First-principles data

Compound, Symmetry, System, Theory, Remark, Result
Mn3Nb2Zr, P4/mmm, -, DFT (r2SCAN), -, elastic constant C11 143 GPa; elastic constant C12 55.2 GPa; elastic constant C13 66.7 GPa; elastic constant C33 164 GPa; elastic constant C44 32.0 GPa; elastic constant C66 30.8 GPa
InCr2VO6, R3, -, r²SCAN+U, -, electron mass m* in the basal (ab) plane 36 m_0
Ru3TiP2, Pmc21, -, DFT (r2SCAN), -, elastic constant C11 382 GPa; elastic constant C12 194 GPa; elastic constant C13 158 GPa; elastic constant C22 471 GPa; elastic constant C23 172 GPa; elastic constant C33 330 GPa
Sn2CuZnO6, R3, -, MACE-MPA-0 (machine-learned potential), -, softest optical mode frequency at q = 0 (negative if unstable) 104.2 cm-1
InCu2KF8, I422, -, DFT (r2SCAN), -, volume per atom 12.9 Å3/atom
IrInS, Pmn21, -, DFT (r2SCAN), -, calculated energy gap 0.39 eV
V2AtCl5, Pm, -, r²SCAN+U+rVV10, -, magnitude of the spin contribution to the vanadium magnetic moment in the presence of SOC 1.75 μ_B
SnMg2SiP4, I-4, -, DFT (r2SCAN), -, powder SHG coefficient 41.8 pm/V; maximum SHG coefficient d for parallel pump and harmonic polarizations 57.1 pm/V; Miller's delta 0.124 pm/V
NiRu3Ge4, Pm, -, MACE-MPA-0 (machine-learned potential), -, volume per atom 14.8 Å3/atom
Ni9V2As, P4/mmm, -, DFT (r2SCAN), -, "lightness (L*) 85; a* (CIELAB colour) 1; CIE 1976 b* coordinate 1; CIE 1976 a,b chroma 2"
PuLaO2I2, P4mm, -, r²SCAN+rVV10, -, magnitude of the spin contribution to the plutonium magnetic moment in the presence of SOC 4.18 μ_B
AlCrCo2, Fm-3m, -, DFT (r2SCAN), -, unscreened intraband plasma energy 2.84 eV; lowest plasmon excitation energy 17.19 eV; solar absorptance at zero transmittance 46 %; visible light transmittance of a 10 nm film 15 %; mean imaginary part of the interband dielectric function from 800 to 2500 nm 29
InAu2Sb, R-3m, -, DFT (r2SCAN), -, average Bader charge of Au -0.67 e; average Bader charge of In 0.78 e; average Bader charge of Sb 0.56 e
GeSiO4, Cmmm, -, hybrid DFT (HSE06), -, calculated energy gap 5.32 eV
MoV2Nb, P4/mmm, -, DFT (r2SCAN), -, spectral position of the reflectivity minimum 420 nm; reflectivity at the bottom of the spectral dip 55 %
AlMg14CuO16, P4/mmm, n-type carriers, r²SCAN + spin-orbit coupling, "The undoped crystal's own electrons and holes change the coefficient by 10 μV/K or more up to 10¹⁸ per cm³ at 900 K, and the second set's often at heavier doping and lower temperature too. Those values hang on the gap, and on giving electrons and holes the same relaxation time. r2SCAN usually makes a gap too narrow. HSE06 gives these bands a gap of 2.36 eV", maximum S²σ/τ at room temperature 2.5 ×10¹⁰ W/(m K² s); maximum S²σ/τ at 600 K 6.9 ×10¹⁰ W/(m K² s); maximum S²σ/τ at 900 K 13 ×10¹⁰ W/(m K² s)
InHg8, C2/m, -, vdW-DF-cx, -, crystallographic density D_x 12.99 g/cm3; energy relative to the most stable decomposition products 2 meV per atom; N(E_F) 0.28 per eV per atom
FeBiSrRaO6, F-43m, -, r²SCAN+U, -, magnitude of the spin contribution to the iron magnetic moment in the presence of SOC 3.92 μ_B
La2BiTe, Cmme, +0.75% biaxial strain in the (001) plane, DFT (r2SCAN), -, density of states within about 0.4 eV of the Fermi energy 0.528 states/eV per atom; strain energy E_s 1.247 meV per atom; ⟨σ_∥⟩ (tension positive) 0.730 GPa
Pd2Sc2Ca, P4/mbm, -, DFT (r2SCAN), -, Re(ε) at 633 nm -4.6; ε″(633 nm) 10
InSbO4, P21/c, "O vacancy, site 4e at 0.17 0.17 0.37, in the growth that favours it most", r²SCAN with HSE06 band edges, further charges may be stable, defect formation energy at the valence band maximum (q = +2) -2.71 eV; defect formation energy at the valence band maximum (q = +1) -0.73 eV; defect formation energy at the valence band maximum (q = 0) 1.27 eV
Al2Ti3, R-3m, -, DFT (r2SCAN), -, magnetization M 0.30 μB/atom
MnYCsSe3, Cmcm, -, r²SCAN+rVV10, -, hole effective mass along the b axis 2.5 m_0; c-axis hole effective mass 4.8 m_0; hole effective mass along [100] 5.7 m_0
AlPtHo, Pnma, -, DFT (r2SCAN), -, "v_F,rms 0.48 ×10⁶ m/s; logarithmic moment ω_ln of the Eliashberg function 11 meV; root-mean-square phonon energy ħω_2 weighted by electron–phonon coupling 16 meV; electron-phonon coupling constant λ times mean square phonon energy 100 meV²; phonon energy at 50% of the integrated e-ph coupling strength λ 11 meV; energy of the highest-frequency phonon mode 38 meV"
NaLiCuBr3, P21/m, -, r²SCAN shifted to the HSE06 gap, -, direct optical absorption onset E_onset at 1 μm⁻¹ 3.68 eV; calculated offset of the absorption onset above the band gap 0.33 eV; direct optical absorption onset E_onset at 10 μm⁻¹ 5.63 eV; direct absorption coefficient at 589 nm 0.00 per μm; ideal solar cell efficiency for a 0.5 μm thick absorber with direct absorption only 1.1 %
RhCr, P4/mmm, -, DFT (r2SCAN), -, volume per atom 12.6 Å3/atom
(010)-oriented NiTaGe surface, Pnma, 7.5 Å film, r²SCAN+rVV10, -, WF 4.78 eV
ZnHgS2, Pmn21, -, DFT (r2SCAN), -, enthalpy of formation -0.58 eV atom⁻¹
"KNbO3–La0.5Y0.5InO3 heterointerface, pseudomorphic on La0.5Y0.5InO3(001)", -, -, a dielectric-dependent hybrid + spin-orbit coupling, -, hole barrier from KNbO3 into La0.5Y0.5InO3 0.225 eV; calculated band gap of KNbO3 2.750 eV; calculated band gap of La0.5Y0.5InO3 4.759 eV
Ta2TmB6, P6/mmm, -, r²SCAN with the coupling to phonons, -, r2SCAN Sommerfeld coefficient 5.88 mJ/(mol K²)
C9H7I2Mo, P-1, -, r²SCAN+rVV10, -, elastic constant C44 10.0 GPa; elastic constant C55 8.6 GPa; elastic constant C66 6.3 GPa; elastic constant C14 3.2 GPa; elastic constant C15 -2.3 GPa; elastic constant C16 -2.7 GPa
BiSc2O2, I4/mmm, -, DFT (r2SCAN), -, enthalpy of formation -2.78 eV atom⁻¹